r²SCAN+U+rVV10 predicts that Cs2CrCl4F2 (C2/m) has an atomic volume of 25 A^3/atom.
HSE06 with spin–orbit coupling gives LaInSe2 (Amm2) a ratio of electrical conductivity to relaxation time at 300 K without doping of 0.0039 ×10¹⁸ per Ω m s, a ratio of electrical conductivity to relaxation time at 600 K without doping of 0.24 ×10¹⁸ per Ω m s and a ratio of electrical conductivity to relaxation time at 900 K without doping of 1.2 ×10¹⁸ per Ω m s.